DFT results

HSE06+D3 run on Bi2Te3 (dibismuth tritelluride) in C2 finished: cell volume V = 356.5 Å³, number of formula units Z = 2
r2SCAN+rVV10 run on GaSc2Te in P63/mmc finished: unit cell volume (Z = 2) = 188.2 Å³
r2SCAN run on NaErF4 (sodium erbium tetrafluoride) in P3 finished: volume of the conventional unit cell = 628.0 Å³, number of atoms in the cell = 54
PBE run on CdMgO6Zn4 in Cm finished: volume of the unit cell (Z = 2) = 311.7 Å³
PBE run on Ca2F6Sr in C2/m finished: unit cell volume = 268.2 Å³, number of formula units Z = 2
PBEsol run on RbNa2SbO4 in I-42m finished: cell volume (Z = 2) = 271.7 Å³
PBEsol run on Al2STe in Fmmm finished: cell volume V = 755.3 Å³, number of formula units Z = 8, volume per atom = 23.60 Å³
r2SCAN run on Ag7F32GdNbO8V7 in P1 finished: cell volume V (56 atoms) = 735.8 Å³
PBE run on Mo2N3Ti in P-3m1 finished: unit-cell volume = 119.3 Å³, number of atoms in the cell = 12
PBEsol run on β-dimagnesium silicide finished: unit cell volume (Z = 4) = 253.0 Å³
r2SCAN run on orthorhombic magnesium tin nitride finished: volume of the unit cell = 222.7 Å³, number of formula units Z = 4
r2SCAN run on La3Ir2 in R-3m finished: volume of the conventional unit cell (hexagonal axes, 15 atoms) = 475.1 Å³, volume per atom = 31.67 Å³
PBEsol run on rutile NbO2 in P42/mnm finished: cell volume (6 atoms) = 69.95 Å³
r2SCAN+rVV10 run on CoGaNbS5 in P21/m finished: conventional cell volume (32 atoms) = 608.6 Å³
r2SCAN run on NbWCN in P3m1 finished: unit cell volume (4 atoms) = 42.78 Å³
PBEsol run on Ca2PN3 in Cmc21 finished: unit-cell volume = 327.4 Å³, number of atoms in the cell = 24, volume per atom = 13.64 Å³
LDA run on In2Li2S5Zn in P-1 finished: volume of the conventional unit cell = 343.0 Å³, number of formula units Z = 2, volume per atom = 17.15 Å³
CHGNet 0.3.0 (machine-learned potential) run on FeBi6O12 in R-3 finished: unit cell volume (hexagonal axes, Z = 3) = 852.3 Å³
r2SCAN+rVV10 run on DyBO3 in C2/c finished: volume of the unit cell = 645.6 Å³, number of formula units Z = 12
rev-vdW-DF2 run on Nowotny–Juza lithium zinc phosphide finished: cell volume (12 atoms) = 189.5 Å³
r2SCAN run on Al5As5InSb in Cm finished: cell volume (24 atoms) = 594.7 Å³
r2SCAN0 run on Na6OS8Si3 in P21/c finished: unit cell volume = 1566 Å³, number of atoms in the cell = 72
r2SCAN+rVV10 run on Bi2Ca6PS in P21/c finished: unit-cell volume = 604.0 Å³, number of formula units Z = 2
MACE-MPA-0 (machine-learned potential) run on open-framework Si (Si24) in Cmcm finished: conventional cell volume (24 atoms) = 521.2 Å³